Compound; Symmetry; System; Functional; Magnetic-ion contribution to the states at the poorer edge of the DMFT gap (0 if there is no gap or a wide band sets it) [%]
Mn₃YLa₂P₃O₃; Cmme, orthorhombic; u: 6.0, double counting: following, kelvin: 600; PBEsol+DMFT at 600 K with U = 6 eV; 40
CdCu₃CsF₁₂; R3̄m, rhombohedral; double counting: following, kelvin: 600; PBEsol+DMFT at 600 K with no U on the anions; 0.0